Q: What does r2SCAN+SOC give for IrRhNi (No. 12)?
A: The orbital moment μL of Ni for b-axis magnetisation is 0.028 μB, the orbital moment μL of Rh for b-axis magnetisation is 0.031 μB, the orbital moment μL of Ir for b-axis magnetisation is -0.004 μB, the Ni orbital moment for magnetization along [0.13 0 1] is 0.045 μB, the Rh orbital moment for magnetization along [0.13 0 1] is 0.035 μB and the Ir orbital moment for magnetization along [0.13 0 1] is -0.006 μB.

Q: What does r2SCAN+SOC give for L12 PtPd3?
A: The orbital moment per Pd atom (M ∥ a) is 0.020 μB and the orbital moment per Pt atom (M ∥ a) is 0.188 μB.

Task: estimate the r2SCAN+SOC result for B20 manganese silicide (No. 198).
Answer: orbital moment per Mn atom (M ∥ a) 0.020 μB